With DFT-r2SCAN, we obtain for Ba2SbTaO6 [C2/m] a conventional cell volume (20 atoms) of 306.6 Å³ and a volume per atom of 15.33 Å³. Calculations on RbVMnO6 [Imma, no. 74] with RPBE yield a conventional cell volume of 491.4 Å³, a number of formula units Z of 4 and a volume per atom of 13.65 Å³. With r2SCAN+rVV10, we obtain for Cs2CuCl3F [Immm, no. 71] a conventional cell volume of 381.4 Å³ and a number of atoms in the cell of 14. Calculations on MoW2 [I4/mmm, no. 139] with DFT-PBEsol yield a conventional cell volume of 93.51 Å³, a number of formula units Z of 2 and a volume per atom of 15.58 Å³. With DFT (LDA), we obtain for Mg3ZnO4 [Pm-3m] a conventional cell volume of 72.76 Å³ and a number of formula units Z of 1. Calculations on YTeI [Pmmn] with HSE06+D3 yield a conventional cell volume (6 atoms) of 235.2 Å³ and a volume per atom of 39.19 Å³. With DFT-r2SCAN, we obtain for Fe2CuGa [I4/mmm] a conventional cell volume (Z = 2) of 97.52 Å³. With DFT-r2SCAN, we obtain for Rb2KAu7 [P-3m1] a conventional cell volume of 526.8 Å³ and a number of atoms in the cell of 20. Calculations on WTa2Mo2C5 [R3m, no. 160] with DFT-PBEsol yield a conventional cell volume (hexagonal axes) of 315.4 Å³ and a number of atoms in the cell of 30. With DFT-PBEsol, we obtain for AuPd3Sn4 [C2/m] a conventional cell volume of 329.9 Å³ and a number of formula units Z of 2. Calculations on InSbO4 [Cmmm, no. 65] with DFT-r2SCAN yield a conventional cell volume of 148.1 Å³ and a number of formula units Z of 2. Calculations on Zr8Ru3Zn [P4/mmm, no. 123] with DFT-HSE06 yield a conventional cell volume of 232.4 Å³ and a number of formula units Z of 1. Calculations on PrPd2O4 [I41/a] with DFT-PBE yield a conventional cell volume (Z = 4) of 366.0 Å³ and a volume per atom of 13.07 Å³. With r2SCAN+rVV10, we obtain for K2GaI5 [I4mm] a conventional cell volume (16 atoms) of 687.4 Å³ and a volume per atom of 42.96 Å³. Calculations on tetragonal ThAs2 with DFT-r2SCAN yield a conventional cell volume of 145.3 Å³ and a number of atoms in the cell of 6. Calculations on CsHgAlCl6 [P312, no. 149] with DFT-r2SCAN yield a conventional cell volume (9 atoms) of 290.3 Å³. Calculations on La3BeN3 [P4/mmm, no. 123] with DFT-r2SCAN yield a conventional cell volume of 118.8 Å³ and a number of atoms in the cell of 7. With DFT-PBEsol, we obtain for PtCd4 [I4/m, no. 87] a conventional cell volume (Z = 2) of 184.2 Å³. With MACE-MPA-0 (machine-learned potential), we obtain for TiNbO4 [R-3m] a conventional cell volume (hexagonal axes, Z = 3) of 183.4 Å³ and a volume per atom of 10.19 Å³. With SevenNet-l3i5 (machine-learned potential), we obtain for YTiO3 [Pm-3m, no. 221] a conventional cell volume (Z = 1) of 59.00 Å³ and a volume per atom of 11.80 Å³. With DFT-PBE, we obtain for CoPd3 [Pm-3m] a conventional cell volume (4 atoms) of 57.91 Å³. With BLYP, we obtain for Rb2ZrCl6 [R-3, no. 148] a conventional cell volume (hexagonal axes) of 915.0 Å³ and a number of atoms in the cell of 27. With OFR2, we obtain for In2AsAl2P5 [I-4m2, no. 119] a conventional cell volume of 450.2 Å³, a number of atoms in the cell of 20 and a volume per atom of 22.51 Å³. Calculations on TaIr3 [Pmmn, no. 59] with DFT-r2SCAN yield a conventional cell volume of 119.6 Å³ and a number of formula units Z of 2. With SevenNet-l3i5 (machine-learned potential), we obtain for B2 CoFe [Pm-3m, no. 221] a conventional cell volume of 22.96 Å³, a number of atoms in the cell of 2 and a volume per atom of 11.48 Å³. With r2SCAN+rVV10, we obtain for PbSiC2 [Pmm2, no. 25] a conventional cell volume (4 atoms) of 62.70 Å³. With DFT-r2SCAN, we obtain for CsCl-type ThBi a conventional cell volume of 61.12 Å³ and a number of atoms in the cell of 2. Calculations on Zn4SSe3 [Amm2, no. 38] with DFT-r2SCAN yield a conventional cell volume of 351.0 Å³, a number of formula units Z of 2 and a volume per atom of 21.94 Å³. Calculations on V4ZnAlC2 [Amm2, no. 38] with DFT-r2SCAN yield a conventional cell volume of 189.6 Å³, a number of formula units Z of 2 and a volume per atom of 11.85 Å³. Calculations on MgLaCoAl2 [P4/mmm] with DFT (LDA) yield a conventional cell volume of 95.40 Å³, a number of atoms in the cell of 5 and a volume per atom of 19.08 Å³. With PET-OMat-S (machine-learned potential), we obtain for KSbSe2 [P2/c] a conventional cell volume of 554.9 Å³ and a number of atoms in the cell of 16. Calculations on MoPt2-type VNi2 with PET-OMAD-S (machine-learned potential) yield a conventional cell volume of 65.87 Å³ and a number of atoms in the cell of 6.